Computed values

Within PET-MAD-S 1.6 (machine-learned potential), monoclinic Na$_5$H$_4$F (C2/m, #12) is found to have a volume of the unit cell of 264.4 Å³, a number of atoms in the cell of 20 and a volume per atom of 13.22 Å³. rhombohedral Ba$_{12}$RhPd$_6$ (R-3, #148) was studied in r²SCAN, where its volume of the unit cell (hexagonal axes, Z = 3) equals 2282 Å³. trigonal lanthanum oxyselenide (P-3m1, #164) was studied in r²SCAN, where its volume of the unit cell equals 103.7 Å³ and its number of atoms in the cell equals 5. Within r²SCAN+rVV10, Sr3NiZn2 (Pnma) is found to have a volume of the unit cell of 703.7 Å³ and a number of formula units Z of 4. Within GGA-PBEsol, trigonal In$_3$Au$_2$Co$_2$Sb$_3$ (P3m1, #156) is found to have a volume of the unit cell (Z = 1) of 205.4 Å³ and a volume per atom of 20.54 Å³. orthorhombic Y$_4$CSe$_3$ (Cmmm, #65) was studied in r²SCAN, where its volume of the unit cell (16 atoms) equals 355.5 Å³. monoclinic NbWPd$_2$Si$_2$ (P2$_1$/m, #11) was studied in SevenNet-0 (machine-learned potential), where its volume of the unit cell (12 atoms) equals 179.9 Å³ and its volume per atom equals 14.99 Å³. Within HSE, KNaIn2Br4 (P2/m) is found to have a volume of the unit cell (8 atoms) of 280.2 Å³.